Computed values

At the r²SCAN, with independent particles level, Bi5Ba3O12 in Ia-3d shows a k_film(248 nm) of 0.60 and a Re(ñ) of the film at 248 nm of 2.18.